Simulation summary

DFT (r2SCAN) run on Al₂Ga₄N₅P in Cm, P = 4 GPa finished: maximum first-shell P–neighbour separation r_max = 2.216 angstrom, change in cell volume = -2.244 %